DFT results

Crystal; Space group; Case; Theory; Shift in binding energy [eV]; Core-level shift in the initial-state approximation [eV]; Relaxation contribution to the binding energy shift [eV]
SrMnSbF; P4/nmm; F 1s core level, reference: LiF, in space group 225; r2SCAN meta-GGA; 3.67; 5.40; -1.73